PBEsol run on monoclinic KI5O13 [C2] finished: total magnetization = 0.00 μB per formula unit
r2SCAN+rVV10 run on orthorhombic Au2CSe [Amm2] finished: total spin moment per formula unit = 0.00 μB
HSE06 run on monoclinic Sn2TiIn3O6 [C2/c] (remark: another spin order may be lower) finished: total spin moment per formula unit = 0.96 μB
r2SCAN run on Cs2PtF5 [P4/mmm] finished: net moment = 0.00 μB/formula unit
r2SCAN+U run on AlCrNbO6 [P42nm] finished: net magnetic moment = 2.00 μB per formula unit
r2SCAN+D3(BJ)-ATM run on monoclinic VLaS4 [P2/m] (remark: another spin order may be lower) finished: magnetic moment per formula unit = 1.97 μB
r2SCAN run on orthorhombic V2RhO5F [Pmn21] (remark: the magnetic order is undecided) finished: M_tot per f.u. = 2.00 μB
r2SCAN run on hexagonal RhNi2CaB2 [P6/mmm] finished: magnetic moment = 0.00 μB/formula unit
HSE06 run on orthorhombic Fe2Ca2O5 [Pnma] (remark: in its own antiferromagnetic order) finished: total magnetic moment = 0.00 μB per formula unit
PBEsol+SOC run on rhombohedral InMnF6 [R-3m] (remark: another spin order may be lower) finished: net moment per formula unit = 2.34 μB
r2SCAN run on tetragonal Ga2Ir2Na [P4/nmm] finished: net magnetic moment = 0.00 μB per formula unit
r2SCAN+D4 run on Hf3TiPoTe [P4mm] (remark: the magnetic order is undecided) finished: total spin moment per formula unit = 0.02 μB
AM05 run on trigonal Hg3Mn5S8 [P3m1] (remark: not the ground state) finished: magnetic moment = 25.03 μB per formula unit
r2SCAN run on rhombohedral MgSr2TeO6 [R-3] finished: magnetic moment = 0.00 μB per formula unit
r2SCAN run on lacunar spinel GaV4Se8 [F-43m] finished: total spin moment per formula unit = 5.01 μB
r2SCAN run on Mn2SbTe [P-6m2] (remark: the magnetic order is undecided) finished: total spin moment = 0.00 μB per formula unit
PBEsol+SOC run on tetragonal Al2GaMn [I4/mmm] (remark: other calculations of this phase find no net moment) finished: total spin moment = 1.90 μB/formula unit
PBE run on orthorhombic YFeO3 [Pnma] (remark: in its own antiferromagnetic order) finished: M_tot per f.u. = 0.00 μB
r2SCAN run on L12 Fe3Ni [Pm-3m] finished: total spin moment = 9.2 μB per formula unit
r2SCAN run on Rb2WO2F4 [Cm] finished: magnetic moment per formula unit = 0.00 μB
r2SCAN run on cubic Sc4P3 [I-43d] finished: magnetic moment per formula unit = 0.00 μB
r2SCAN run on tetragonal SnMnZnO4 [P4122] finished: total magnetic moment per formula unit = 0.00 μB
HSE06 run on orthorhombic ZnPb2F6 [Cmce] finished: net magnetic moment = 0.00 μB/formula unit
r2SCAN run on orthorhombic Mn5As4 [Cmc21] finished: magnetic moment = 3.68 μB/formula unit
r2SCAN run on hexagonal Fe3Mn2Th [P6mm] finished: magnetic moment per formula unit = 0.00 μB
AM05 run on L21 AlNbNi2 finished: net moment per formula unit = 0.00 μB
r2SCAN run on cubic AlZn3 [Pm-3m] finished: total spin moment per formula unit = 0.00 μB
r2SCAN run on tetragonal TaCu2LaBa2O8 [P4/mmm] finished: total magnetization = 0.00 μB per formula unit
PBEsol run on tetragonal MnLiAsO4 [I-4] (remark: another spin order may be lower) finished: magnetic moment = 5.00 μB/formula unit
r2SCAN run on Lu2Zr3Ga4 [Cmcm] finished: total magnetic moment = 0.00 μB per formula unit
r2SCAN+rVV10 run on ZrTaO3F3 [Pnma] finished: net moment = 0.00 μB/formula unit
r2SCAN+rVV10 run on orthorhombic Sn2PtK2 [Cmmm] finished: total magnetic moment = 0.00 μB/formula unit